crystal & symmetry & experiment & method & Curie Weiss temperature [K] \\
\hline
Li4CoPdO6 & C2 & - & r²SCAN+U & -3.0 \\
Cr$_2$MnNa$_3$S$_6$ & C2/m, no. 12 & - & r²SCAN & 124 \\
MoTiNiO$_6$ & P4$_2$nm, no. 102 & - & r²SCAN+U & -13 \\
C$_{16}$H$_{24}$Mn$_2$N$_2$O$_{10}$ & P$\bar{1}$, no. 2 & - & r²SCAN+rVV10 & -453 \\
NbCoB2 & Pnma & - & r²SCAN & 385 \\
C$_2$H$_5$CuO$_4$P & P2$_1$/c, no. 14 & - & r²SCAN+rVV10 & -0.48 \\
NiNaCs$_2$F$_6$ & C2/m, no. 12 & - & r²SCAN+U & -0.12 \\
VMg$_2$K$_3$F$_9$ & P$\bar{3}$m1, no. 164 & - & r²SCAN+U & -0.45 \\
Fe$_5$K$_{17}$O$_{16}$ & Cm, no. 8 & - & r²SCAN & -604 \\
Fe-langasite NbFe$_3$Sr$_3$Si$_2$O$_{14}$ & - & - & r²SCAN+U & -142 \\
NiV3O8 & P1 & - & r²SCAN+U & 3.5 \\
CuMgSe$_2$O$_8$ & P2$_1$/c, no. 14 & - & r²SCAN+U & -29 \\
MnBiTlF$_6$ & P$\bar{3}$1c, no. 163 & - & r²SCAN+U & -1.3 \\
CsMnF$_4$·2H$_2$O & C2/c, no. 15 & CsMnF4(H2O)2 (phase not stated): Curie-Weiss temperature = -2.3 K (Curie-Weiss fit from 8 K to room temperature) & r²SCAN+U & 0.15 \\
Co3(C2O4)(SeO3)2 & C2/m & - & r²SCAN+U & -59 \\
Sr$_2$CoP$_2$O$_8$ & P2$_1$/c, no. 14 & - & r²SCAN+U & -1.4 \\
Co3F8·2H2O & P-1 & - & r²SCAN+U & -415 \\
Ni$_2$SrTeO$_6$ & R3, no. 146 & - & r²SCAN+U & -26 \\
MoCoNi & Imm2 & - & r²SCAN & -358 \\
MnCeSr$_2$O$_6$ & P2$_1$/c, no. 14 & - & r²SCAN+U & -39 \\